Calculated properties

r2SCAN+U run on tetragonal Ra2CmMoO6 (space group I4/mmm) finished: total magnetization = 0.00 μB per formula unit
r2SCAN+rVV10 run on orthorhombic SrCaSi(001) with a trigonal Ta2N(10-10) overlayer (remark: this method failed a lab check: work of separation) finished: W_sep = 2.02 J/m²
r2SCAN+U run on monoclinic barium copper ruthenium oxide (Ba3Cu2RuO9) (space group C2/m) finished: 5d-projected local density of states at the Fermi level per eV per barium atom = 0.081, 3d-projected local density of states at the Fermi level per eV per copper atom = 0.041, 4d-projected local density of states at the Fermi level per eV per ruthenium atom = 2.11, 2p-projected local density of states at the Fermi level per eV per oxygen atom = 0.35
r2SCAN with HSE06 band edges run on TmAgSe2 (space group P212121), interstitial Se, in the growth that favours it most finished: formation energy for E_F in the middle of the band gap = 0.96 eV
HSE run on MoTa2V3C3 (space group P3m1) finished: atomic volume = 12 Å^3/atom
Meep, on r2SCAN run on Hf3CN (space group Fddd) finished: wire-grid extinction ratio (ER) at λ = 193 nm = 33.1 dB, optical transmission through the wire-grid polarizer (WGP) at 193 nm = 27 %
r2SCAN+rVV10 run on C16H10Br2O3 (space group P-1) finished: nearest-neighbour C–H distance = 1.08 Å, nearest-neighbour C–O distance = 1.21 Å, nearest-neighbour C–C distance = 1.35 Å, nearest-neighbour C–Br distance = 1.89 Å
HSE run on monoclinic Y3SbTe6 (space group C2/m) finished: computed smallest direct gap = 1.75 eV, computed fundamental gap including spin–orbit effects = 1.44 eV